First-principles data

| Compound | Symmetry | System | Functional | Result |
|---|---|---|---|---|
| NbPtS2Se2 | Pm | - | OFR2 | D(E) averaged from about 0.2 eV below to about 0.2 eV above E_F 0.526 states/eV per atom |
| Co2Ni2Pt3 | I4mm | uniaxially strained by +1.2% along [110] | HSE06 hybrid DFT | D(E) averaged from about 0.2 eV below to about 0.2 eV above E_F 0.370 states/eV per atom; DOS spin polarization near E_F -31.19 %; maximum site-projected spin moment 2.461 μB; ΔE vs. the undeformed cell -7.715 meV per atom; stress along the uniaxial loading direction (positive for tension) 0.104 GPa |
| ordered Ti0.25Zr0.75 | P4/mmm | keeping the TiTa3 lattice | WC | D(E) averaged from about 0.2 eV below to about 0.2 eV above E_F 1.248 states/eV per atom; avg. Fermi velocity v_F 4.017 10⁵ m/s |
| IrMgRuSn | F-43m | - | r2SCAN meta-GGA | D(E) averaged from about 0.2 eV below to about 0.2 eV above E_F 0.312 states/eV per atom; avg. Fermi velocity v_F 8.103 10⁵ m/s; isotropic shear modulus μ (Hill approximation) 105.2 GPa; Young's modulus (Voigt–Reuss–Hill average) 266.2 GPa; elastic constant C11 310.5 GPa; elastic constant C12 128.5 GPa |